{"compound": "SnRuS₄", "space_group": "Cmmm, No. 65", "method": "PET-OMat-S (machine-learned potential)", "unit cell volume [Å³]": 250.6, "number of atoms in the cell": 12}
{"compound": "Sr2ThLi2S5", "space_group": "C2/m", "method": "DFT (r2SCAN)", "unit cell volume (20 atoms) [Å³]": 466.2, "volume per atom [Å³]": 23.31}
{"compound": "GaYI", "space_group": "P-3m1, No. 164", "method": "r2SCAN+D3(BJ)", "unit cell volume [Å³]": 171.5, "number of formula units Z": 2}
{"compound": "barium aluminum niobate (Ba₂AlNbO₆)", "space_group": "P6₃/mmc, No. 194", "method": "DFT (r2SCAN)", "unit cell volume (40 atoms) [Å³]": 523.6}
{"compound": "AgGeSiAs₃", "space_group": "P1, No. 1", "method": "DFT-PBEsol", "unit cell volume [Å³]": 137.2, "number of atoms in the cell": 6}
{"compound": "Sn₂AuSrSi", "space_group": "I4mm, No. 107", "method": "MS1", "unit cell volume (10 atoms) [Å³]": 243.5}
{"compound": "MoAs", "space_group": "P-6m2", "method": "MACE-MPA-0 (machine-learned potential)", "unit cell volume [Å³]": 31.95, "number of formula units Z": 1, "volume per atom [Å³]": 15.97}
{"compound": "PbCuGd", "space_group": "P6₃/mmc, No. 194", "method": "SevenNet-l3i5 (machine-learned potential)", "unit cell volume (6 atoms) [Å³]": 140.4}